DFT results

At the DFT-r2SCAN level, Sc3Ru2Ir (P4/mmm) shows a states at Fermi level with spin-orbit coupling of 0.51 per eV per atom and a cohesive energy with spin-orbit coupling of 5.86 eV/atom.